First-principles data

When BaSrGa4O8 (P-31m) is calculated with LDA, the volume of the conventional unit cell is 196.6 Å³, the number of formula units Z is 1 and the volume per atom is 14.04 Å³.
When HfN3Ti2 (#164) is calculated with PET-OMAD-S (machine-learned potential), the volume of the conventional unit cell is 60.15 Å³ and the number of formula units Z is 1.
We ran r²SCAN+rVV10 on AlPtTe4 (#12) and found that its volume of the conventional unit cell is 313.8 Å³ and its number of formula units Z is 2.
When ordered Sn0.2Si0.8C (#160) is calculated with PET-OMat-S (machine-learned potential), the volume of the conventional unit cell (hexagonal axes, 30 atoms) is 348.2 Å³ and the volume per atom is 11.61 Å³.
When KNb2O6Sc (#121) is calculated with LDA, the volume of the conventional unit cell (Z = 2) is 230.6 Å³.
When FeMnScSi2 (#119) is calculated with r2SCAN, the volume of the conventional unit cell (10 atoms) is 143.4 Å³.
When Ag3Ba2Sn3SrY3 (#44) is calculated with r2SCAN, the volume of the conventional unit cell is 708.5 Å³ and the number of atoms in the cell is 24.
When rhombohedral S (#148) is calculated with rev-vdW-DF2, the volume of the conventional unit cell (hexagonal axes) is 410.8 Å³ and the number of atoms in the cell is 18.
When FeIrPt2 (#47) is calculated with r2SCAN (remark: not the ground state; doubtful), the volume of the conventional unit cell is 57.84 Å³ and the number of atoms in the cell is 4.
When HfS8Zr3 (#166) is calculated with rev-vdW-DF2, the volume of the conventional unit cell (hexagonal axes) is 830.1 Å³ and the number of formula units Z is 3.
When IrPtCuAl (Pmmm) is calculated with r2SCAN, the volume of the conventional unit cell (4 atoms) is 53.64 Å³.
When AlCa2Cu2 (#71) is calculated with r2SCAN, the volume of the conventional unit cell is 210.5 Å³ and the number of atoms in the cell is 10.
We ran HSEsol on As32Be16Ge8RhSn7 (#3) and found that its volume of the conventional unit cell (64 atoms) is 1293 Å³.
When WC-type HfN is calculated with r2SCAN, the volume of the conventional unit cell is 23.63 Å³, the number of formula units Z is 1 and the volume per atom is 11.82 Å³.
We ran Stillinger-Weber (force field) on ordered CdS0.2Se0.8 (#119) and found that its volume of the conventional unit cell (20 atoms) is 541.9 Å³.
We ran PBEsol on Hf2InPd2 (#127) and found that its volume of the conventional unit cell (Z = 2) is 185.7 Å³.
When In5AlP6 (P-4m2) is calculated with GFN1-xTB (tight binding), the volume of the conventional unit cell is 307.1 Å³ and the number of formula units Z is 1.
When elpasolite AgCl6Cs2In is calculated with r²SCAN+D3, the volume of the conventional unit cell is 1141 Å³ and the number of atoms in the cell is 40.
When InGa4As5 (R3m) is calculated with GFN1-xTB (tight binding), the volume of the conventional unit cell (hexagonal axes) is 727.3 Å³, the number of atoms in the cell is 30 and the volume per atom is 24.24 Å³.
When Hf5Sb2Sn (#140) is calculated with r2SCAN, the volume of the conventional unit cell is 688.4 Å³ and the number of formula units Z is 4.
When Hf2VSe4Te2 (P3m1) is calculated with rVV10, the volume of the conventional unit cell is 235.2 Å³, the number of formula units Z is 1 and the volume per atom is 26.14 Å³.
When P2S3 (Pmn21) is calculated with PET-MAD-S 1.6+D3(BJ) (machine-learned potential), the volume of the conventional unit cell is 247.0 Å³ and the number of formula units Z is 2.
When Ag2S (#18) is calculated with r²SCAN+rVV10, the volume of the conventional unit cell (Z = 2) is 120.8 Å³ and the volume per atom is 20.13 Å³.
We ran r2SCAN on BaIn2Mg2N4 (#83) and found that its volume of the conventional unit cell (Z = 2) is 275.6 Å³.
We ran PBE on Fe5Ir3 (#229) and found that its volume of the conventional unit cell is 209.6 Å³, its number of formula units Z is 2 and its volume per atom is 13.10 Å³.
When CoCrRhSe4 (Cm) is calculated with PBEsol, the volume of the conventional unit cell (Z = 2) is 233.2 Å³ and the volume per atom is 16.66 Å³.
We ran PET-MAD-S 1.6 (machine-learned potential) on Ca3CdZn3 (#44) and found that its volume of the conventional unit cell (Z = 2) is 350.2 Å³.
We ran r2SCAN on AlMo2Rh (#65) and found that its volume of the conventional unit cell is 118.1 Å³ and its number of formula units Z is 2.
We ran r2SCAN on BaCd2(PO4)2 (R-3) and found that its volume of the conventional unit cell (hexagonal axes) is 512.9 Å³ and its number of formula units Z is 3.
When Cd5Hg2STe6 (#8) is calculated with PET-MAD-S 1.6+D3(BJ) (machine-learned potential), the volume of the conventional unit cell (28 atoms) is 926.5 Å³.
When Ga2La2O8PbSr (#4) is calculated with r2SCAN, the volume of the conventional unit cell is 423.6 Å³ and the number of atoms in the cell is 28.
We ran r2SCAN on Be2CaGe2 (#129) and found that its volume of the conventional unit cell is 158.5 Å³ and its number of formula units Z is 2.